Compound & Symmetry & Theory & r2SCAN volume at 300 K including vibrational effects [A^3/atom] \\
\hline
zinc-blende BeSe & F-43m & r²SCAN, at 300 K with vibrations & 17.42 \\